First-principles data

Q: What does HSE06 give for ZrI₂Br (Amm2, No. 38)?
A: The total magnetization per formula unit is 0.00 μ_B.

Q: What does r2SCAN give for NaAgBr₂ (P4/mmm, No. 123)?
A: The total magnetization per formula unit is 0.00 μ_B.

Q: What does HSEsol give for Cs₂SrBr₂Cl₂ (I4/mmm, No. 139)?
A: The total magnetization per formula unit is 0.00 μ_B.

Task: estimate the LDA result for TiAg (Pmma, No. 51) (remark: doubtful: the result may owe much to the strain of another method's geometry; another spin order may be lower).
Answer: total magnetization per formula unit 0.71 μ_B

Task: estimate the r2SCAN+U result for Sr₄CrMoO₈ (C2/m, No. 12).
Answer: total magnetization per formula unit 0.00 μ_B

Q: What does PBEsol give for Na₅AgTe₃ (I4̄m2, No. 119)?
A: The total magnetization per formula unit is 0.00 μ_B.

Task: estimate the HSE06 result for NpPd₂Si₂ (I4/mmm, No. 139) (remark: not the ground state).
Answer: total magnetization per formula unit 4.23 μ_B

Task: estimate the r2SCAN+rVV10 result for LaCr₃As₃ (P6₃/mmc, No. 194) (remark: the magnetic order is undecided).
Answer: total magnetization per formula unit 2.87 μ_B

Task: estimate the r2SCAN+D4 result for ScTeBr (Pmmn, No. 59).
Answer: total magnetization per formula unit 0.00 μ_B

Q: What does r2SCAN+rVV10 give for ThSe2 (Pnma)?
A: The total magnetization per formula unit is 0.00 μ_B.

Task: estimate the PBEsol result for Co₄FePt₃ (I4/mmm, No. 139) (remark: another spin order may be lower).
Answer: total magnetization per formula unit 10.85 μ_B

Task: estimate the r2SCAN result for Sc₆Ni₁₆Si₇ G-phase (remark: the magnetic order is undecided).
Answer: total magnetization per formula unit 1.01 μ_B